First-principles data

At the MN12-SX level, GeSi3 (Pmmn, no. 59) shows a calculated energy gap of 1.0 eV. According to r2SCAN meta-GGA, NaLaSn2O6 (P4/mmm) has a calculated energy gap of 2.5 eV. According to HSE06 hybrid DFT, Au4Si (I-42m, no. 121) (-4.5% [110] uniaxial strain) has a calculated energy gap of 0.0 eV. At the HSE06 hybrid DFT level, C10H7Cl2NO (P-1) shows a calculated energy gap of 3.3 eV. According to r2SCAN0, olivine-type LiMgPO4 has a calculated energy gap of 9.0 eV. According to r2SCAN meta-GGA, Ca5Rh12Ga7 (R-3m, no. 166) has a calculated energy gap of 0.0 eV. At the DFT-LDA level, Al2B4N3P3 (C222) shows a calculated energy gap of 0.2 eV. According to HSE06 hybrid DFT, TaCl4F (I-4, no. 82) has a calculated energy gap of 4.3 eV. According to HSE06 hybrid DFT, C12H4F4I2N2 (P-1) has a calculated energy gap of 3.2 eV. According to HSE06 hybrid DFT, La4SnBi2Te (I-4m2, no. 119) has a calculated energy gap of 0.0 eV. At the DFT (PBEsol) level, In3GaTe2S2 (F222, no. 22) (at 4.5 gigapascals) shows a calculated energy gap of 0.0 eV. At the HSE06 hybrid DFT level, RbCa2NpO6 (R3, no. 146) shows a calculated energy gap of 3.3 eV.